{"formula": "amorphous 43.4Ta2O5-26.4HfO2-11.6Al2O3-18.6ZrO2 (mol%)", "xc": "DFT (r2SCAN)", "remark": "a learned potential made the glass", "static dielectric constant": 15.979}
{"formula": "a-Ge31Sb23Te24Se22", "xc": "DFT (r2SCAN)", "remark": "a learned potential made the glass", "static dielectric constant": 25.088}
{"formula": "amorphous 68.8SnO2-13.1Ga2O3-11.9In2O3-6.2ZnO (mol%)", "xc": "DFT (r2SCAN)", "remark": "a learned potential made the glass", "static dielectric constant": 13.198}
{"formula": "amorphous Zr61Si20Ta19 oxide", "xc": "DFT (r2SCAN)", "remark": "a learned potential made the glass", "static dielectric constant": 15.483}
{"formula": "a-Si0.51B0.25Zr0.24O1.272N0.402", "xc": "DFT (r2SCAN)", "remark": "a learned potential made the glass", "static dielectric constant": 7.903}
{"formula": "amorphous 79.5SiO2-20.5B2O3 (mol%)", "xc": "DFT (r2SCAN)", "remark": "a learned potential made the glass", "static dielectric constant": 3.50}
{"formula": "amorphous Al76Hf24 oxide", "xc": "DFT (r2SCAN)", "remark": "a learned potential made the glass", "static dielectric constant": 11.007}
{"formula": "a-As5Te58Se37", "xc": "r2SCAN+rVV10", "remark": "a learned potential made the glass", "static dielectric constant": 31.1}
{"formula": "amorphous 92SiO2-8MgO (mol%)", "xc": "DFT (r2SCAN)", "remark": "a learned potential made the glass", "static dielectric constant": 4.270}
{"formula": "a-Ge34S55Te11", "xc": "DFT (r2SCAN)", "remark": "a learned potential made the glass", "static dielectric constant": 8.659}
{"formula": "amorphous 62.5SiO2-25La2O3-12.5TiO2 (mol%)", "xc": "DFT (r2SCAN)", "remark": "a learned potential made the glass", "static dielectric constant": 13.4}